Computed values

Li3AuS2 (Ibam), electrons | HSE06+SOC | Seebeck coefficient at 300 K and a carrier concentration of 1e+18 cm⁻³: -435 μV K⁻¹ | Seebeck coefficient at 300 K and a carrier concentration of 1e+19 cm⁻³: -243 μV K⁻¹ | Seebeck coefficient at 300 K and a carrier concentration of 1e+20 cm⁻³: -87 μV K⁻¹ | Seebeck coefficient at 300 K and a carrier concentration of 1e+21 cm⁻³: -15 μV K⁻¹
C5H7O2Tl (Iba2), electrons | r2SCAN+SOC | Seebeck coefficient at 300 K and a carrier concentration of 1e+18 cm⁻³: -586 μV K⁻¹ | Seebeck coefficient at 300 K and a carrier concentration of 1e+19 cm⁻³: -388 μV K⁻¹ | Seebeck coefficient at 300 K and a carrier concentration of 1e+20 cm⁻³: -192 μV K⁻¹ | Seebeck coefficient at 300 K and a carrier concentration of 1e+21 cm⁻³: -65 μV K⁻¹
Mg4GeSi (P4/mmm), mobile electrons | r2SCAN+SOC (remark: The undoped crystal's own electrons and holes change the coefficient by 10 μV/K or more up to 10¹⁹ per cm³ at 600 K and up to 10¹⁹ at 900 K, and the second set's often at heavier doping and lower temperature too. Those values hang on the gap, and on giving electrons and holes the same relaxation time. r2SCAN usually makes a gap too narrow. HSE06 gives these bands a gap of 0.39 eV) | Seebeck coefficient at 300 K and a carrier concentration of 1e+18 cm⁻³: -329 μV K⁻¹ | Seebeck coefficient at 300 K and a carrier concentration of 1e+19 cm⁻³: -160 μV K⁻¹ | Seebeck coefficient at 300 K and a carrier concentration of 1e+20 cm⁻³: -70 μV K⁻¹
SrMg3Si2 (C2/m), holes | HSE06+SOC | Seebeck coefficient at 300 K and a carrier concentration of 1e+18 cm⁻³: 12 μV K⁻¹ | Seebeck coefficient at 300 K and a carrier concentration of 1e+19 cm⁻³: 12 μV K⁻¹ | Seebeck coefficient at 300 K and a carrier concentration of 1e+20 cm⁻³: 11 μV K⁻¹ | Seebeck coefficient at 300 K and a carrier concentration of 1e+21 cm⁻³: 5 μV K⁻¹
ZnSr2Te2F2 (P-4m2), mobile holes (h⁺) | r2SCAN+SOC | Seebeck coefficient at 300 K and a carrier concentration of 1e+18 cm⁻³: 520 μV K⁻¹ | Seebeck coefficient at 300 K and a carrier concentration of 1e+19 cm⁻³: 324 μV K⁻¹ | Seebeck coefficient at 300 K and a carrier concentration of 1e+20 cm⁻³: 149 μV K⁻¹ | Seebeck coefficient at 300 K and a carrier concentration of 1e+21 cm⁻³: 104 μV K⁻¹
Ga7Cs (R-3m), mobile electrons | r2SCAN+SOC (remark: The undoped crystal's own electrons and holes change the coefficient by 10 μV/K or more up to 10²¹ per cm³ at 300 K, up to 10²¹ at 600 K and up to 10²¹ at 900 K, and the second set's often at heavier doping and lower temperature too. Those values hang on the overlap, and on giving electrons and holes the same relaxation time. r2SCAN can close a real gap. HSE06 gives these bands no gap) | Seebeck coefficient at 300 K and a carrier concentration of 1e+18 cm⁻³: -28 μV K⁻¹ | Seebeck coefficient at 300 K and a carrier concentration of 1e+19 cm⁻³: -28 μV K⁻¹ | Seebeck coefficient at 300 K and a carrier concentration of 1e+20 cm⁻³: -27 μV K⁻¹ | Seebeck coefficient at 300 K and a carrier concentration of 1e+21 cm⁻³: -14 μV K⁻¹
GaSr3P3 (Cmce), mobile electrons | HSE06+SOC | Seebeck coefficient at 300 K and a carrier concentration of 1e+18 cm⁻³: -409 μV K⁻¹ | Seebeck coefficient at 300 K and a carrier concentration of 1e+19 cm⁻³: -218 μV K⁻¹ | Seebeck coefficient at 300 K and a carrier concentration of 1e+20 cm⁻³: -74 μV K⁻¹ | Seebeck coefficient at 300 K and a carrier concentration of 1e+21 cm⁻³: -33 μV K⁻¹
La2O2(O2) (C2/m), electrons | r2SCAN+SOC | Seebeck coefficient at 300 K and a carrier concentration of 1e+18 cm⁻³: -568 μV K⁻¹ | Seebeck coefficient at 300 K and a carrier concentration of 1e+19 cm⁻³: -372 μV K⁻¹ | Seebeck coefficient at 300 K and a carrier concentration of 1e+20 cm⁻³: -189 μV K⁻¹ | Seebeck coefficient at 300 K and a carrier concentration of 1e+21 cm⁻³: -67 μV K⁻¹
Rb2Se2 (P-62m), mobile electrons | r2SCAN+SOC (remark: The undoped crystal's own electrons and holes change the coefficient by 10 μV/K or more up to 10¹⁸ per cm³ at 900 K, and the second set's often at heavier doping and lower temperature too. Those values hang on the gap, and on giving electrons and holes the same relaxation time. r2SCAN usually makes a gap too narrow. HSE06 gives these bands a gap of 1.74 eV) | Seebeck coefficient at 300 K and a carrier concentration of 1e+18 cm⁻³: -482 μV K⁻¹ | Seebeck coefficient at 300 K and a carrier concentration of 1e+19 cm⁻³: -288 μV K⁻¹ | Seebeck coefficient at 300 K and a carrier concentration of 1e+20 cm⁻³: -127 μV K⁻¹ | Seebeck coefficient at 300 K and a carrier concentration of 1e+21 cm⁻³: -62 μV K⁻¹
V2HfBaO8 (P-3m1), mobile holes (h⁺) | HSE06+SOC | Seebeck coefficient at 300 K and a carrier concentration of 1e+18 cm⁻³: 631 μV K⁻¹ | Seebeck coefficient at 300 K and a carrier concentration of 1e+19 cm⁻³: 432 μV K⁻¹ | Seebeck coefficient at 300 K and a carrier concentration of 1e+20 cm⁻³: 235 μV K⁻¹ | Seebeck coefficient at 300 K and a carrier concentration of 1e+21 cm⁻³: 75 μV K⁻¹
SmSF (P4/nmm), electrons | r2SCAN+SOC | Seebeck coefficient at 300 K and a carrier concentration of 1e+18 cm⁻³: -388 μV K⁻¹ | Seebeck coefficient at 300 K and a carrier concentration of 1e+19 cm⁻³: -199 μV K⁻¹ | Seebeck coefficient at 300 K and a carrier concentration of 1e+20 cm⁻³: -61 μV K⁻¹
3R-MoSeS, mobile holes (h⁺) | r2SCAN+SOC (remark: The undoped crystal's own electrons and holes change the coefficient by 10 μV/K or more up to 10¹⁸ per cm³ at 900 K, and the second set's often at heavier doping and lower temperature too. Those values hang on the gap, and on giving electrons and holes the same relaxation time. r2SCAN usually makes a gap too narrow. HSE06 gives these bands a gap of 1.34 eV) | Seebeck coefficient at 300 K and a carrier concentration of 1e+18 cm⁻³: 470 μV K⁻¹ | Seebeck coefficient at 300 K and a carrier concentration of 1e+19 cm⁻³: 275 μV K⁻¹ | Seebeck coefficient at 300 K and a carrier concentration of 1e+20 cm⁻³: 107 μV K⁻¹ | Seebeck coefficient at 300 K and a carrier concentration of 1e+21 cm⁻³: 27 μV K⁻¹
Ca2Ge7O16 (P-4b2), mobile holes (h⁺) | r2SCAN+SOC (remark: The holes are so heavy that they may hop rather than move in bands, which the calculation assumes) | Seebeck coefficient at 300 K and a carrier concentration of 1e+18 cm⁻³: 743 μV K⁻¹ | Seebeck coefficient at 300 K and a carrier concentration of 1e+19 cm⁻³: 545 μV K⁻¹ | Seebeck coefficient at 300 K and a carrier concentration of 1e+20 cm⁻³: 348 μV K⁻¹ | Seebeck coefficient at 300 K and a carrier concentration of 1e+21 cm⁻³: 157 μV K⁻¹
K2P2S6 (Immm), holes | r2SCAN+SOC | Seebeck coefficient at 300 K and a carrier concentration of 1e+18 cm⁻³: 622 μV K⁻¹ | Seebeck coefficient at 300 K and a carrier concentration of 1e+19 cm⁻³: 424 μV K⁻¹ | Seebeck coefficient at 300 K and a carrier concentration of 1e+20 cm⁻³: 227 μV K⁻¹ | Seebeck coefficient at 300 K and a carrier concentration of 1e+21 cm⁻³: 53 μV K⁻¹
CsCl-type AlRh, mobile holes (h⁺) | HSE06+SOC | Seebeck coefficient at 300 K and a carrier concentration of 1e+18 cm⁻³: -3 μV K⁻¹ | Seebeck coefficient at 300 K and a carrier concentration of 1e+19 cm⁻³: -3 μV K⁻¹ | Seebeck coefficient at 300 K and a carrier concentration of 1e+20 cm⁻³: -3 μV K⁻¹ | Seebeck coefficient at 300 K and a carrier concentration of 1e+21 cm⁻³: -2 μV K⁻¹
GaLiBr4 (P21/c), mobile electrons | r2SCAN+SOC | Seebeck coefficient at 300 K and a carrier concentration of 1e+18 cm⁻³: -430 μV K⁻¹ | Seebeck coefficient at 300 K and a carrier concentration of 1e+19 cm⁻³: -238 μV K⁻¹ | Seebeck coefficient at 300 K and a carrier concentration of 1e+20 cm⁻³: -84 μV K⁻¹ | Seebeck coefficient at 300 K and a carrier concentration of 1e+21 cm⁻³: -48 μV K⁻¹